Calculated properties

Calculations on rhombohedral zirconium selenide ZrSe2 in R-3m (for T = 300 K) with r2SCAN+rVV10 yield a median heat-carrier speed in the least thermally conductive direction of 2.0 km/s and a τ_median of heat carriers along the axis of smallest κ of 63 ps.